{"compound": "(10-11) rhombohedral ZrO2 surface", "space_group": "R-3", "method": "DFT (r2SCAN)", "surface formation energy [J/m^2]": 0.95, "experiment": "ZrO2 (monoclinic, P21/c): mean surface energy 2.9 J/m² (surface enthalpy, hydrated surface, averaged over facets, calorimetry on nanoparticles)"}
{"compound": "(010) monoclinic Y4N2S2Se surface", "space_group": "C2/m", "system": "5.7 Å thick film", "method": "DFT (r2SCAN)", "surface formation energy [J/m^2]": 1.33}
{"compound": "Be15FeO16", "space_group": "Cm", "system": "(010) surface", "method": "DFT (r2SCAN)", "surface formation energy [J/m^2]": 2.55}
{"compound": "Ba2RuH6", "space_group": "Fm-3m", "system": "(111) surface, ending in Ba over 3 H", "method": "DFT (r2SCAN)", "surface formation energy [J/m^2]": 0.44}